Calculated properties

PET-OMAD-S (machine-learned potential) run on orthorhombic C₂VW in Pmm2 finished: unit-cell volume = 38.62 Å³, number of formula units Z = 1
MACE-MPA-0 (machine-learned potential) run on Hf3Ni6Zn2Ga in Immm finished: cell volume = 335.8 Å³, number of formula units Z = 2